KAu5 in #191 by DFT (PBE) => magnetic moment 0.00 μB/formula unit
Mo2O5 in C2/c by hybrid DFT (HSE06) => net magnetic moment 0.00 μB per formula unit